At the r2SCAN+rVV10 level, LaAuTe$_2$ (Pbcm) shows a V$_{zz}$(La) of -4.59 ×10²¹ V/m², an electric field gradient asymmetry η at the lanthanum nucleus of 0.38, a magnitude of C$_Q$(La) of 22.9 MHz and a highest nuclear quadrupole resonance frequency of lanthanum of 4.83 MHz.
According to r2SCAN, YVRh$_2$Sb$_2$ (Pmn2$_1$) has a V$_{zz}$(Y) of -2.12 ×10²¹ V/m², an electric field gradient asymmetry η at the yttrium nucleus of 0.23, a V$_{zz}$(V) of -1.00 ×10²¹ V/m², an electric field gradient asymmetry η at the vanadium nucleus of 0.12, a magnitude of C$_Q$(V) of 1.25 MHz and a highest nuclear quadrupole resonance frequency of vanadium of 0.268 MHz.
According to r2SCAN, Ag$_2$CuSb (P4/mmm) has a V$_{zz}$(Sb) of 3.60 ×10²¹ V/m², an electric field gradient asymmetry η at the antimony nucleus of 0.00, a magnitude of C$_Q$(Sb) of 47.3 MHz and a highest nuclear quadrupole resonance frequency of antimony of 14.2 MHz.
At the r2SCAN level, RuPtGaAl (Pmmm) shows a V$_{zz}$(Ru) of 2.70 ×10²¹ V/m², a magnitude of C$_Q$(Ru) of 30.0 MHz, a highest nuclear quadrupole resonance frequency of ruthenium of 8.98 MHz, a V$_{zz}$(Ga) of 3.35 ×10²¹ V/m² and an electric field gradient asymmetry η at the gallium nucleus of 0.91.